strontium selenogallate in I422, tetragonal by r²SCAN+rVV10 -> rigidity modulus 23.0 GPa, Young's modulus E 56.9 GPa, Poisson ratio 0.24, ρ 4.88 g/cm³, bulk modulus of elasticity 35.4 GPa, Ranganathan–Ostoja-Starzewski anisotropy index 0.46
BiLa2SbTe2 in P-4m2, tetragonal by r²SCAN+rVV10 -> rigidity modulus 32.3 GPa, Young's modulus E 81.7 GPa, Poisson ratio 0.27, ρ 7.50 g/cm³, bulk modulus of elasticity 57.4 GPa, Ranganathan–Ostoja-Starzewski anisotropy index 0.84
SnSrTe2 in P4/mmm, tetragonal by r²SCAN+rVV10 -> rigidity modulus 22.8 GPa, Young's modulus E 57.8 GPa, Poisson ratio 0.27, ρ 5.54 g/cm³, bulk modulus of elasticity 41.1 GPa, Ranganathan–Ostoja-Starzewski anisotropy index 2.6
B2NdRu2 in Fddd, orthorhombic by r2SCAN -> rigidity modulus 60.2 GPa, Young's modulus E 163 GPa, Poisson ratio 0.35, ρ 8.26 g/cm³, bulk modulus of elasticity 185 GPa, Ranganathan–Ostoja-Starzewski anisotropy index 0.70
MnO32Y15 in Cm, monoclinic by r2SCAN -> rigidity modulus 60 GPa, Young's modulus E 158 GPa
Sc4Te2Se in R-3m by PBEsol -> rigidity modulus 36 GPa, Young's modulus E 92 GPa
In4SbSe3 in I4/mmm by r²SCAN+rVV10 -> rigidity modulus 26.4 GPa, Young's modulus E 69.1 GPa, Poisson ratio 0.31, ρ 6.69 g/cm³, bulk modulus of elasticity 60.9 GPa, Ranganathan–Ostoja-Starzewski anisotropy index 0.37
Ba3InZn in Cmcm, orthorhombic by r²SCAN+rVV10 -> rigidity modulus 11.1 GPa, Young's modulus E 27.3 GPa, Poisson ratio 0.23, ρ 4.78 g/cm³, bulk modulus of elasticity 16.5 GPa, Ranganathan–Ostoja-Starzewski anisotropy index 0.47
CrO5P in Pnma, orthorhombic by r²SCAN+U+rVV10 -> rigidity modulus 38 GPa, Young's modulus E 91 GPa
CoIrY2Zn in Imm2, orthorhombic by r2SCAN -> rigidity modulus 37.7 GPa, Young's modulus E 101 GPa, Poisson ratio 0.34, ρ 8.49 g/cm³, bulk modulus of elasticity 102 GPa, Ranganathan–Ostoja-Starzewski anisotropy index 0.35
AgBiTe3 in R-3m, rhombohedral by r²SCAN+D4 -> rigidity modulus 17 GPa, Young's modulus E 47 GPa
Ca2SnS in R-3m by r²SCAN+rVV10 -> rigidity modulus 30.1 GPa, Young's modulus E 74.7 GPa, Poisson ratio 0.24, ρ 3.58 g/cm³, bulk modulus of elasticity 47.7 GPa, Ranganathan–Ostoja-Starzewski anisotropy index 1.4
Co6Cu11Ni4Pd3 in P4mm, tetragonal by r2SCAN -> rigidity modulus 71 GPa, Young's modulus E 189 GPa
F18Mn7O in P-1, triclinic by r²SCAN+U+rVV10 -> rigidity modulus 6 GPa, Young's modulus E 16 GPa
AgAu6Ba12 in Im-3, cubic by r2SCAN -> rigidity modulus 4.1 GPa, Young's modulus E 11.2 GPa, Poisson ratio 0.36, ρ 6.04 g/cm³, bulk modulus of elasticity 13.8 GPa, Ranganathan–Ostoja-Starzewski anisotropy index 2.3
brownmillerite Fe2O5Sr2 in Ima2, orthorhombic by r²SCAN+U -> rigidity modulus 57.2 GPa, Young's modulus E 149 GPa, Poisson ratio 0.31, ρ 4.98 g/cm³, bulk modulus of elasticity 128 GPa, Ranganathan–Ostoja-Starzewski anisotropy index 0.25
Al4CuGaSe8 in P-42m, tetragonal by r2SCAN -> rigidity modulus 26.8 GPa, Young's modulus E 67.2 GPa, Poisson ratio 0.25, ρ 4.34 g/cm³, bulk modulus of elasticity 45.2 GPa, Ranganathan–Ostoja-Starzewski anisotropy index 0.93
InScZr3 in Cmcm, orthorhombic by r2SCAN -> rigidity modulus 34.4 GPa, Young's modulus E 90.7 GPa, Poisson ratio 0.32, ρ 6.27 g/cm³, bulk modulus of elasticity 84.1 GPa, Ranganathan–Ostoja-Starzewski anisotropy index 1.3
CuFeV4O12 in C2 by r²SCAN+U -> rigidity modulus 30.4 GPa, Young's modulus E 79.4 GPa, Poisson ratio 0.31, ρ 3.58 g/cm³, bulk modulus of elasticity 67.5 GPa, Ranganathan–Ostoja-Starzewski anisotropy index 0.13
Fe8Mn in I4/mmm, tetragonal by r2SCAN -> rigidity modulus 59 GPa
Y4Co3Ga16 in P4/mmm by r2SCAN -> rigidity modulus 65.5 GPa, Young's modulus E 160 GPa
germanium dioxide in C2, monoclinic by r2SCAN -> rigidity modulus 18.2 GPa, Young's modulus E 45.1 GPa, Poisson ratio 0.24, ρ 3.58 g/cm³, bulk modulus of elasticity 28.0 GPa, Ranganathan–Ostoja-Starzewski anisotropy index 0.93 [measured: GeO2 (amorphous): shear modulus = 18 GPa; GeO2 (amorphous, glass): Young's modulus = 43.3 GPa; GeO2 (amorphous, vitreous): Poisson's ratio = 0.19 (77 K); GeO2 (rutile, P42/mnm): bulk modulus = 257.6 GPa (ultrasonics); GeO2 (tetragonal, P42/mnm): density = 6.24 g/cm³]
YIrS3 in Pnma by r2SCAN -> rigidity modulus 60 GPa, Young's modulus E 153 GPa
Al2Co2Fe2HfTi in P-4m2, tetragonal by r2SCAN -> rigidity modulus 141 GPa, Young's modulus E 341 GPa, Poisson ratio 0.21, ρ 8.38 g/cm³, bulk modulus of elasticity 199 GPa, Ranganathan–Ostoja-Starzewski anisotropy index 0.00
GePa2S in P4/mmm, tetragonal by r2SCAN -> rigidity modulus 63.7 GPa, Young's modulus E 163 GPa
Ba2MgSb2 in Cmc21 by r²SCAN+rVV10 -> rigidity modulus 18.7 GPa, Young's modulus E 47.0 GPa, Poisson ratio 0.26, ρ 4.73 g/cm³, bulk modulus of elasticity 32.0 GPa, Ranganathan–Ostoja-Starzewski anisotropy index 0.65
Ga2OSc2Y2 in I4/mmm, tetragonal by r2SCAN -> rigidity modulus 64 GPa, Young's modulus E 153 GPa
K6Na2MnMo6O24·12H2O in R-3m, rhombohedral by r²SCAN+U+rVV10 -> rigidity modulus 12 GPa, Young's modulus E 32 GPa
GaNbV4 in Cmmm, orthorhombic by r2SCAN -> rigidity modulus 66.3 GPa, Young's modulus E 169 GPa, Poisson ratio 0.27, ρ 6.93 g/cm³, bulk modulus of elasticity 123 GPa, Ranganathan–Ostoja-Starzewski anisotropy index 0.49
GeMgRb2Te4 in C2/c, monoclinic by r²SCAN+rVV10 -> rigidity modulus 7 GPa, Young's modulus E 18 GPa
Ga2Pd3Sr in P6/mmm, hexagonal by r2SCAN -> rigidity modulus 53.0 GPa, Young's modulus E 137 GPa, Poisson ratio 0.29, ρ 8.20 g/cm³, bulk modulus of elasticity 109 GPa, Ranganathan–Ostoja-Starzewski anisotropy index 0.07
Al2GeHf in I4/mmm, tetragonal by r2SCAN -> rigidity modulus 73 GPa, Young's modulus E 182 GPa